First-principles data

* B1 scandium(III) nitride: GGA-PBEsol volume of the unit cell (Z = 4) 89.44 Å³
* Cs2As2P [Fmmm]: r²SCAN+rVV10 unit cell volume 1510 Å³, number of formula units Z 8, volume per atom 37.74 Å³
* Li<sub>2</sub>Na<sub>2</sub>OSe [R3m]: SevenNet-0 (machine-learned potential) unit-cell volume (hexagonal axes) 309.8 Å³, number of formula units Z 3
* intermetallic SrScAg<sub>2</sub>Ga<sub>2</sub> [P-3m1]: GGA-PBEsol cell volume V (Z = 1) 129.0 Å³
* magnesium tin nitride [R3m]: PET-OMAD-S (machine-learned potential) unit cell volume (hexagonal axes, Z = 3) 168.8 Å³
* Li2Cu2SeTe [P-6m2]: HSE unit-cell volume (6 atoms) 112.2 Å³
* potassium manganese tungsten fluoride KMnWF<sub>6</sub> [P4mm]: r²SCAN+U volume of the unit cell (Z = 1) 147.4 Å³, volume per atom 16.38 Å³
* CdPbS<sub>2</sub>O<sub>6</sub> [Pm]: LDA cell volume 125.9 Å³, number of atoms in the cell 10